Computed values

Within PET-MAD-S 1.6 (machine-learned potential), Ga3N2As (P3m1) (+1% biaxial strain in the (10-10) plane) (remark: without LO-TO splitting) is found to have a highest phonon wavenumber at q = 0 (without LO–TO splitting) of 660 cm-1.

Within DFT (PBEsol), Ti3Mo2Zn (Cmmm) (remark: without LO-TO splitting) is found to have a highest phonon wavenumber at q = 0 (without LO–TO splitting) of 273 cm-1.